Simulation summary

compound, space group, theory, remark, result
TlAc2I2, R-3m, vdW-DF3-opt2, -, "cell volume (hexagonal axes, Z = 3) 629.7 Å³; volume per atom 41.98 Å³"
MnGa, "P2₁3, No. 198", HISS, doubtful, unit cell volume 138.3 Å³; number of atoms in the cell 8
perovskite MgGeO₃, -, GGA-PBEsol, -, unit cell volume 185.1 Å³; number of formula units Z 4; volume per atom 9.254 Å³
filled β-Mn-type Mo₃Ni₂N, -, r²SCAN, -, unit cell volume 288.7 Å³; number of formula units Z 4
Zr4FeCu3, Pmmm, MACE-MPA-0 (machine-learned potential), -, unit cell volume (8 atoms) 137.0 Å³
CaSn₂O₃, "Pcca, No. 54", r2SCAN+rVV10, -, conventional cell volume (Z = 4) 510.7 Å³
FePaO₄, "I4₁/amd, No. 141", r2SCAN+U, -, cell volume V 325.7 Å³; number of atoms in the cell 24
NiCr₃S₆, "R3̄, No. 148", r²SCAN, -, "cell volume (hexagonal axes, 30 atoms) 505.2 Å³; volume per atom 16.84 Å³"